Simulation summary

| Crystal | Symmetry | Method | Volume of the conventional unit cell [Å³] | Number of formula units Z |
|---|---|---|---|---|
| Ag2AuV3S6 | P-62m, No. 189 | r2SCAN meta-GGA | 207.6 | 1 |